First-principles data

| Compound | Space group | Theory | Result |
|---|---|---|---|
| Bi2ZnVO6 | Cm | r²SCAN+U | quadrupole coupling size (Zn) 14.9 MHz; highest NQR line (Zn) 4.43 MHz; field gradient Vzz (V) 10.0 ×10²¹ V/m²; field gradient's asymmetry (V) 0.03; quadrupole coupling size (V) 12.6 MHz; highest NQR line (V) 2.69 MHz |
| EuZrP2 | R-3m | r²SCAN | formation energy -1.6 eV/atom |
| chromium(II) orthosilicate | Fddd | r²SCAN+U | Neel temperature 55 K; mean field temperature 819 K; Curie Weiss temperature -863 K; magnon bandwidth 42 meV; fastest magnon speed 15 km/s; slowest magnon speed 5.1 km/s |
| ZrRuAl5 | P4/mmm | r²SCAN | bulk modulus 121 GPa |